First-principles data

Rb2AgAsCl6 in Fm-3m by r2SCAN+rVV10 → net magnetic moment 0.00 μB per formula unit
Pu2O2Se in P-3m1 by HSE → total magnetic moment 10.0 μB/formula unit
LiEuP in P6_3/mmc by PBEsol+SOC → magnetic moment 6.96 μB per formula unit
Ni2WO6 in P3 by r2SCAN+U → net moment 0.00 μB/formula unit
FePtNi10 in C2/m by DFT-LDA (remark: another spin order may be lower) → magnetic moment 9.17 μB/formula unit
NbSnCoO6 in P2_1 by r2SCAN+U+rVV10 → total magnetization 0.00 μB per formula unit
ReMoTe4 in P-6m2 by GGA-PBE (remark: another spin order may be lower) → magnetic moment 0.83 μB per formula unit
Be3LiNaO4 in P-6m2 by r2SCAN+rVV10 → total magnetic moment 0.00 μB/formula unit
SnGaSb in P-3m1 by r2SCAN+rVV10 → net magnetic moment 0.00 μB per formula unit
Ni3Ta2Si in P6_3/mmc by r²SCAN → net moment per formula unit 2.9 μB
perovskite TiEuO3 in Pm-3m by B3LYP (remark: in its own antiferromagnetic order) → net moment per formula unit 0.00 μB
Ga2Ba3Se6 in C2/c by r2SCAN+rVV10 → M_tot per f.u. 0.00 μ_B
Ni3CaGeO8 in R-3m by r²SCAN → total magnetic moment per formula unit 0.06 μB
Hf3VTe8 in R-3m by MN15-L (remark: doubtful) → magnetic moment 1.64 μB/formula unit
TiInF4 in Cmc2_1 by r2SCAN+U → net moment per formula unit 0.00 μB
GaCo6Fe5 in Cmmm by WC (remark: another spin order may be lower) → total magnetic moment 22.95 μB/formula unit
UPO4Cl in Cmcm by MS-PBEl → total spin moment per formula unit 2.00 μB
CoTlPO4 in P2_1 by r2SCAN+U (remark: the magnetic order is undecided) → magnetic moment 0.00 μB/formula unit
Au2PtSc8 in C2/m by r²SCAN → total spin moment 0.00 μB per formula unit
SnCoIrMn in F-43m by MVS → total magnetization 5.11 μB per formula unit
Ag5Co4Nb in P4/mmm by DFT-LDA (remark: another spin order may be lower) → magnetic moment 6.61 μB/formula unit
NiBa4O5 in I4/m by r²SCAN → total spin moment per formula unit 0.00 μB
Mo2Ag6O9 in R-3m by r2SCAN+U → net moment per formula unit 0.00 μB
NbKCl6 in C2/c by r2SCAN+rVV10 → total magnetic moment per formula unit 0.00 μB